Computed values

| Compound | Theory | Remark | εs |
|---|---|---|---|
| non-crystalline Ge0.21As0.28Te0.21S0.3 | DFT (r2SCAN) | a learned potential made the glass | 12.629 |
| non-crystalline Si0.74Mg0.19B0.07O1.775 | DFT (r2SCAN) | a learned potential made the glass | 4.521 |
| non-crystalline Zr0.41Ti0.25La0.23Sr0.11O1.775 | DFT (r2SCAN) | a learned potential made the glass | 20.712 |
| non-crystalline Si0.68P0.15Li0.09Zr0.08O1.94 | DFT (r2SCAN) | a learned potential made the glass | 4.844 |
| amorphous Ge30S39Se31 | DFT (r2SCAN) | a learned potential made the glass | 6.542 |
| non-crystalline Si0.63Ti0.25B0.12O1.94 | DFT (r2SCAN) | a learned potential made the glass | 4.995 |
| non-crystalline Si0.68Al0.26P0.06O1.9 | DFT (r2SCAN) | a learned potential made the glass | 4.29 |
| non-crystalline La0.5Hf0.28Nb0.22O1.86 | DFT (r2SCAN) | a learned potential made the glass | 21.929 |
| amorphous Ge35Sb16Se49 | DFT (r2SCAN) | a learned potential made the glass | 21.173 |
| non-crystalline Ti0.5Zr0.45Hf0.05O2 | DFT (r2SCAN) | a learned potential made the glass | 26.4 |
| amorphous Al32Y30Hf29Sc9 oxide | DFT (r2SCAN) | a learned potential made the glass | 16.550 |
| non-crystalline Sn0.52Si0.21W0.2Ga0.07O2.165 | DFT (r2SCAN) | a learned potential made the glass | 10.568 |